{"formula": "SmB7O16H8", "sg": "P-1", "xc": "r2SCAN+rVV10", "electrons per atom (filled shells, O 2p)": 4.9, "band centre from the valence band top (filled shells, O 2p) [eV]": -3.25}
{"formula": "GaZn3Th", "sg": "I4mm", "xc": "r2SCAN", "electrons per atom (filled shells, Th 6d)": 3.4, "band centre from the Fermi level (filled shells, Th 6d) [eV]": -2.28, "electrons per atom (filled shells, Th 5f)": 0.5, "band centre from the Fermi level (filled shells, Th 5f) [eV]": -1.59, "electrons per atom (filled shells, Zn 3d)": 9.9, "band centre from the Fermi level (filled shells, Zn 3d) [eV]": -7.51}
{"formula": "GaInY3", "sg": "Fmm2", "xc": "r2SCAN", "electrons per atom (filled shells, Y 4d)": 1.9, "band centre from the Fermi level (filled shells, Y 4d) [eV]": -1.49, "electrons per atom (filled shells, In 5s)": 1.1, "band centre from the Fermi level (filled shells, In 5s) [eV]": -5.67, "electrons per atom (filled shells, In 5p)": 2.5, "band centre from the Fermi level (filled shells, In 5p) [eV]": -1.59}
{"formula": "Cu3BiO4", "sg": "Pm-3n", "xc": "r2SCAN+U", "electrons per atom (filled shells, Bi 6s)": 1.8, "band centre from the Fermi level (filled shells, Bi 6s) [eV]": -9.61, "electrons per atom (filled shells, Bi 6p)": 1.3, "band centre from the Fermi level (filled shells, Bi 6p) [eV]": -5.48, "electrons per atom (filled shells, Cu 3d)": 9.4, "band centre from the Fermi level (filled shells, Cu 3d) [eV]": -4.07}
{"formula": "HgLi3Na3Br8", "sg": "R-3m", "xc": "r2SCAN+rVV10", "electrons per atom (filled shells, Hg 5d)": 10, "band centre from the valence band top (filled shells, Hg 5d) [eV]": -5.48, "electrons per atom (filled shells, Br 4p)": 5.7, "band centre from the valence band top (filled shells, Br 4p) [eV]": -1.57}
{"formula": "Rh4Sr3Si4", "sg": "I-43m", "xc": "r2SCAN", "electrons per atom (filled shells, Rh 4d)": 8.5, "band centre from the Fermi level (filled shells, Rh 4d) [eV]": -2.97, "electrons per atom (filled shells, Si 3p)": 3.0, "band centre from the Fermi level (filled shells, Si 3p) [eV]": -3.08}
{"formula": "BiCuPd4", "sg": "C2/m", "xc": "r2SCAN", "electrons per atom (filled shells, Pd 4d)": 9.4, "band centre from the Fermi level (filled shells, Pd 4d) [eV]": -2.64, "electrons per atom (filled shells, Cu 3d)": 9.8, "band centre from the Fermi level (filled shells, Cu 3d) [eV]": -2.31, "electrons per atom (filled shells, Bi 6s)": 1.7, "band centre from the Fermi level (filled shells, Bi 6s) [eV]": -11.55}
{"formula": "TlC3H2S", "sg": "P-1", "xc": "r2SCAN", "electrons per atom (filled shells, S 3p)": 4.4, "band centre from the valence band top (filled shells, S 3p) [eV]": -2.48}
{"formula": "Ce(AsO4)Br", "sg": "C2/m", "xc": "r2SCAN", "electrons per atom (filled shells, As 4p)": 1.1, "band centre from the valence band top (filled shells, As 4p) [eV]": -5.75, "electrons per atom (filled shells, O 2p)": 4.8, "band centre from the valence band top (filled shells, O 2p) [eV]": -3.39, "electrons per atom (filled shells, Br 4p)": 5.2, "band centre from the valence band top (filled shells, Br 4p) [eV]": -1.34}
{"formula": "SiTeS", "sg": "P2_1/c", "xc": "r2SCAN+rVV10", "electrons per atom (filled shells, Si 3p)": 2.3, "electrons per atom (filled shells, Te 5s)": 1.8, "band centre from the valence band top (filled shells, Te 5s) [eV]": -10.32, "electrons per atom (filled shells, Te 5p)": 4.2, "band centre from the valence band top (filled shells, Te 5p) [eV]": -1.85, "electrons per atom (filled shells, S 3p)": 4.5}
{"formula": "Ga2IrY", "sg": "Cmcm", "xc": "r2SCAN", "electrons per atom (filled shells, Ga 4p)": 2.2, "band centre from the Fermi level (filled shells, Ga 4p) [eV]": -3.14}
{"formula": "SrPt2Al2", "sg": "P4/nmm", "xc": "r2SCAN", "electrons per atom (filled shells, Pt 5d)": 9.2, "band centre from the Fermi level (filled shells, Pt 5d) [eV]": -3.77, "electrons per atom (filled shells, Al 3p)": 2.2, "band centre from the Fermi level (filled shells, Al 3p) [eV]": -3.39}